formula & space group & functional & result \\
\hline
FeRh4CuIn2 & P4/mmm & r2SCAN & per-atom electron population of the occupied In(5s) states 1.1; E_F-referenced center of mass of the occupied In 5s partial DOS -6.44 eV; per-atom electron population of the occupied In(5p) states 2.2; E_F-referenced center of mass of the occupied In 5p partial DOS -3.59 eV \\
CoCuSi₂Zr & I-4m2 & r2SCAN & per-atom electron population of the occupied Zr(4d) states 3.3; E_F-referenced center of mass of the occupied Zr 4d partial DOS -2.75 eV; per-atom electron population of the occupied Co(3d) states 8.0; E_F-referenced center of mass of the occupied Co 3d partial DOS -2.38 eV; per-atom electron population of the occupied Cu(3d) states 9.7; E_F-referenced center of mass of the occupied Cu 3d partial DOS -4.47 eV \\
MoTa₃ & Pmma & r2SCAN & per-atom electron population of the occupied Ta(5d) states 4.0; E_F-referenced center of mass of the occupied Ta 5d partial DOS -1.91 eV; per-atom electron population of the occupied Mo(4d) states 5.4; E_F-referenced center of mass of the occupied Mo 4d partial DOS -1.97 eV \\
ordered Sr₀.₇₅Ca₀.₂₅Al₂ & R3m & r2SCAN & per-atom electron population of the occupied Al(3p) states 2.5; E_F-referenced center of mass of the occupied Al 3p partial DOS -2.53 eV \\
LaYGe & I4/mmm & r2SCAN & per-atom electron population of the occupied La(5d) states 2.0; E_F-referenced center of mass of the occupied La 5d partial DOS -1.48 eV; per-atom electron population of the occupied La(4f) states 0.1; E_F-referenced center of mass of the occupied La 4f partial DOS -1.21 eV; per-atom electron population of the occupied Y(4d) states 2.0; E_F-referenced center of mass of the occupied Y 4d partial DOS -1.60 eV \\
La₄Ni₂Sn₅ & C2/m & r2SCAN & per-atom electron population of the occupied La(5d) states 2.2; E_F-referenced center of mass of the occupied La 5d partial DOS -1.99 eV; per-atom electron population of the occupied La(4f) states 0.1; E_F-referenced center of mass of the occupied La 4f partial DOS -1.40 eV; per-atom electron population of the occupied Ni(3d) states 8.9; E_F-referenced center of mass of the occupied Ni 3d partial DOS -1.63 eV \\
Ga₂RuTh & P2₁/m & r2SCAN & per-atom electron population of the occupied Ga(4s) states 1.0; E_F-referenced center of mass of the occupied Ga 4s partial DOS -7.02 eV; per-atom electron population of the occupied Ga(4p) states 2.0; E_F-referenced center of mass of the occupied Ga 4p partial DOS -3.14 eV \\
B₇FeZr₃ & Cmcm & r2SCAN & per-atom electron population of the occupied Zr(4d) states 3.0; E_F-referenced center of mass of the occupied Zr 4d partial DOS -3.44 eV; per-atom electron population of the occupied Fe(3d) states 6.7; E_F-referenced center of mass of the occupied Fe 3d partial DOS -2.63 eV; per-atom electron population of the occupied B(2p) states 2.5; E_F-referenced center of mass of the occupied B 2p partial DOS -4.89 eV \\
AsSTh & P4/nmm & r2SCAN & per-atom electron population of the occupied Th(6d) states 2.4; per-atom electron population of the occupied Th(5f) states 0.7; E_F-referenced center of mass of the occupied Th 5f partial DOS -2.75 eV; per-atom electron population of the occupied As(4s) states 1.6; E_F-referenced center of mass of the occupied As 4s partial DOS -11.20 eV; per-atom electron population of the occupied As(4p) states 3.3 \\
AlC₂PV₄ & P-6m2 & r2SCAN & per-atom electron population of the occupied P(3p) states 3.6; E_F-referenced center of mass of the occupied P 3p partial DOS -4.70 eV \\
CuGa₇La₂ & P4mm & r2SCAN & per-atom electron population of the occupied La(5d) states 2.1; E_F-referenced center of mass of the occupied La 5d partial DOS -2.73 eV; per-atom electron population of the occupied La(4f) states 0.2; E_F-referenced center of mass of the occupied La 4f partial DOS -1.60 eV; per-atom electron population of the occupied Cu(3d) states 9.7; E_F-referenced center of mass of the occupied Cu 3d partial DOS -3.59 eV \\
Ga₂MnZr & P4/mmm & r2SCAN & per-atom electron population of the occupied Ga(4p) states 2.3; E_F-referenced center of mass of the occupied Ga 4p partial DOS -3.22 eV \\
BaIn₉Ru₂ & P6/mmm & r2SCAN & per-atom electron population of the occupied Ba(5p) states 6.0; E_F-referenced center of mass of the occupied Ba 5p partial DOS -14.42 eV; per-atom electron population of the occupied Ru(4d) states 7.6; E_F-referenced center of mass of the occupied Ru 4d partial DOS -1.90 eV; per-atom electron population of the occupied In(5s) states 1.1; E_F-referenced center of mass of the occupied In 5s partial DOS -5.36 eV \\
AgCdCl₅Hg & C2/c & r2SCAN+rVV10 & per-atom electron population of the occupied Cl(3p) states 5.6; occupied Cl 3p band centre relative to the VBM -2.32 eV \\
C₂Ce₂Cl & C2/c & r2SCAN & per-atom electron population of the occupied Ce(5d) states 1.9; E_F-referenced center of mass of the occupied Ce 5d partial DOS -3.27 eV; per-atom electron population of the occupied Ce(4f) states 1.1; E_F-referenced center of mass of the occupied Ce 4f partial DOS -0.37 eV; per-atom electron population of the occupied C(2p) states 3.0; E_F-referenced center of mass of the occupied C 2p partial DOS -3.82 eV \\
C₁₄H₁₃ClHgN₄O₃ & Cc & r2SCAN+rVV10 & per-atom electron population of the occupied N(2p) states 2.8; occupied N 2p band centre relative to the VBM -5.93 eV; per-atom electron population of the occupied H(1s) states 0.7; occupied H 1s band centre relative to the VBM -6.02 eV; per-atom electron population of the occupied Cl(3p) states 5.5; occupied Cl 3p band centre relative to the VBM -2.93 eV \\
HfZn2Ga & P4/mmm & r2SCAN & per-atom electron population of the occupied Hf(5d) states 3.8; E_F-referenced center of mass of the occupied Hf 5d partial DOS -2.23 eV; per-atom electron population of the occupied Zn(3d) states 9.9; E_F-referenced center of mass of the occupied Zn 3d partial DOS -7.44 eV; per-atom electron population of the occupied Ga(4s) states 1.3; E_F-referenced center of mass of the occupied Ga 4s partial DOS -6.80 eV \\
CoCuZr₆ & I4/mmm & r2SCAN & per-atom electron population of the occupied Zr(4d) states 3.2; E_F-referenced center of mass of the occupied Zr 4d partial DOS -1.54 eV; per-atom electron population of the occupied Co(3d) states 7.8; E_F-referenced center of mass of the occupied Co 3d partial DOS -2.32 eV; per-atom electron population of the occupied Cu(3d) states 9.6; E_F-referenced center of mass of the occupied Cu 3d partial DOS -3.51 eV \\
La3RuAl3Si2 & P-62m & r2SCAN & per-atom electron population of the occupied La(5d) states 2.3; E_F-referenced center of mass of the occupied La 5d partial DOS -2.41 eV; per-atom electron population of the occupied La(4f) states 0.2; E_F-referenced center of mass of the occupied La 4f partial DOS -1.68 eV; per-atom electron population of the occupied Ru(4d) states 7.4; E_F-referenced center of mass of the occupied Ru 4d partial DOS -1.97 eV \\
C₅H₇Cl₃N₂O & P2₁/c & r2SCAN+rVV10 & per-atom electron population of the occupied N(2p) states 3.6; occupied N 2p band centre relative to the VBM -6.26 eV; per-atom electron population of the occupied Cl(3p) states 5.2; occupied Cl 3p band centre relative to the VBM -2.65 eV \\
HfNb3O6 & R-3 & r2SCAN & per-atom electron population of the occupied Hf(5d) states 1.7; occupied Hf 5d band centre relative to the VBM -5.93 eV; per-atom electron population of the occupied Nb(4d) states 3.3; occupied Nb 4d band centre relative to the VBM -2.88 eV; per-atom electron population of the occupied O(2p) states 4.9; occupied O 2p band centre relative to the VBM -5.10 eV \\
Au₅F₂₁Tb₂ & P-1 & r2SCAN & per-atom electron population of the occupied Tb(5d) states 0.9; occupied Tb 5d band centre relative to the VBM -3.82 eV; per-atom electron population of the occupied Au(5d) states 8.6; occupied Au 5d band centre relative to the VBM -2.73 eV; per-atom electron population of the occupied F(2p) states 5.5; occupied F 2p band centre relative to the VBM -2.84 eV \\
O₆PaPu & I4/m & r2SCAN & per-atom electron population of the occupied Pu(5f) states 4.7; occupied Pu 5f band centre relative to the VBM -2.04 eV; per-atom electron population of the occupied O(2p) states 4.4; occupied O 2p band centre relative to the VBM -2.38 eV \\
Hf2Ru5GaB2 & P4/mbm & r2SCAN & per-atom electron population of the occupied Hf(5d) states 2.8; E_F-referenced center of mass of the occupied Hf 5d partial DOS -2.75 eV; per-atom electron population of the occupied Ru(4d) states 7.3; E_F-referenced center of mass of the occupied Ru 4d partial DOS -2.54 eV; per-atom electron population of the occupied Ga(4s) states 1.0; E_F-referenced center of mass of the occupied Ga 4s partial DOS -7.17 eV \\
CrO₅P & Pnma & r2SCAN+U & per-atom electron population of the occupied Cr(3d) states 3.9; occupied Cr 3d band centre relative to the VBM -4.18 eV; per-atom electron population of the occupied P(3p) states 1.0; occupied P 3p band centre relative to the VBM -5.51 eV; per-atom electron population of the occupied O(2p) states 4.8; occupied O 2p band centre relative to the VBM -3.37 eV \\
Fe₉O₃₂P₈Zn₃ & P-1 & r2SCAN+U & per-atom electron population of the occupied O(2p) states 5.1; occupied O 2p band centre relative to the VBM -4.72 eV \\
Ba₂PdPt₄Sn₃ & P-4m2 & r2SCAN & per-atom electron population of the occupied Ba(5p) states 6.0; E_F-referenced center of mass of the occupied Ba 5p partial DOS -13.29 eV; per-atom electron population of the occupied Pd(4d) states 9.4; E_F-referenced center of mass of the occupied Pd 4d partial DOS -2.21 eV; per-atom electron population of the occupied Pt(5d) states 9.2; E_F-referenced center of mass of the occupied Pt 5d partial DOS -3.11 eV \\
FeCoSb6 & C2/m & r2SCAN & per-atom electron population of the occupied Fe(3d) states 7.0; E_F-referenced center of mass of the occupied Fe 3d partial DOS -1.82 eV; per-atom electron population of the occupied Co(3d) states 8.0; E_F-referenced center of mass of the occupied Co 3d partial DOS -1.62 eV; per-atom electron population of the occupied Sb(5s) states 1.7; E_F-referenced center of mass of the occupied Sb 5s partial DOS -9.20 eV \\
Sr2Cu3GaGe4 & P-4m2 & r2SCAN & per-atom electron population of the occupied Ge(4s) states 1.5; E_F-referenced center of mass of the occupied Ge 4s partial DOS -8.50 eV; per-atom electron population of the occupied Ge(4p) states 3.3; E_F-referenced center of mass of the occupied Ge 4p partial DOS -2.94 eV \\
SrAg3F6 & Cmmm & r2SCAN & per-atom electron population of the occupied Ag(4d) states 9.7; occupied Ag 4d band centre relative to the VBM -1.84 eV; per-atom electron population of the occupied F(2p) states 5.7; occupied F 2p band centre relative to the VBM -3.93 eV \\
Ca₃Cu₂Pd₃ & Cmcm & r2SCAN & per-atom electron population of the occupied Pd(4d) states 9.7; E_F-referenced center of mass of the occupied Pd 4d partial DOS -2.80 eV; per-atom electron population of the occupied Cu(3d) states 9.8; E_F-referenced center of mass of the occupied Cu 3d partial DOS -2.57 eV \\
Cu₂Sn₃Y₂ & Cmcm & r2SCAN & per-atom electron population of the occupied Y(4d) states 2.2; E_F-referenced center of mass of the occupied Y 4d partial DOS -2.55 eV; per-atom electron population of the occupied Cu(3d) states 9.7; E_F-referenced center of mass of the occupied Cu 3d partial DOS -3.56 eV; per-atom electron population of the occupied Sn(5s) states 1.4; E_F-referenced center of mass of the occupied Sn 5s partial DOS -8.10 eV \\